Q: What does r²SCAN give for rhombohedral RhCoCu₂O₄ (space group R3̄m, #166)?
A: The magnetic moment is 0.00 μB per formula unit.

Task: estimate the GGA-PBE result for Ca2Ni7B3 (space group P6/mmm).
Answer: magnetic moment 0.00 μB per formula unit